Computed values

Task: estimate the r2SCAN+rVV10 result for the Cs-Rb-Na-Bi compound Cs3RbNa2Bi2 [P3m1].
Answer: VB1–VB2 splitting 0.00 eV

Q: What does r2SCAN+rVV10 give for RbCuHg2I6 [P1]?
A: The avg. Bader charge (Rb) is 0.84 e, the avg. Bader charge (Cu) is 0.39 e, the avg. Bader charge (Hg) is 0.44 e and the avg. Bader charge (I) is -0.35 e.